DFT (r2SCAN) predicts that SrCu2GaAl2 (space group Cmcm) has an elastic constant (C44) of 67.2 GPa, an elastic constant (C55) of 63.7 GPa and an elastic constant (C66) of 53.1 GPa.
r2SCAN+rVV10 gives rhombohedral KNaPb₂Cl₆ (space group R3) an elastic constant (C15) of 0.2 GPa.
DFT (r2SCAN) gives anti-B-sesquioxide-type trimagnesium dinitride (space group C2/m) an elastic constant (C46) of 16.1 GPa.
DFT (r2SCAN) predicts that Nb11W (space group Immm) has an elastic constant (C44) of 19.2 GPa, an elastic constant (C55) of 12.4 GPa and an elastic constant (C66) of 63.4 GPa.
DFT (r2SCAN) gives Ca2Pd4Ga5 (space group Fmmm) an elastic constant (C44) of 38.1 GPa, an elastic constant (C55) of 50.7 GPa and an elastic constant (C66) of 38.7 GPa.
DFT (r2SCAN) predicts that trigonal LaY₂ (space group P3̄m1) has an elastic constant (C11) of 69.0 GPa, an elastic constant (C12) of 18.3 GPa, an elastic constant (C13) of 11.7 GPa, an elastic constant (C33) of 76.7 GPa, an elastic constant (C44) of 19.2 GPa and an elastic constant (C14) of -11.6 GPa.
DFT (r2SCAN) gives orthorhombic Zr₄CO (space group Pnc2) an elastic constant (C44) of 65.1 GPa, an elastic constant (C55) of 66.4 GPa and an elastic constant (C66) of 74.1 GPa.
DFT (r2SCAN) gives hexagonal CaPtAl₉ (space group P6₃/mmc) an elastic constant (C11) of 110 GPa, an elastic constant (C12) of 66.2 GPa, an elastic constant (C13) of 54.6 GPa, an elastic constant (C33) of 189 GPa and an elastic constant (C44) of 39.6 GPa.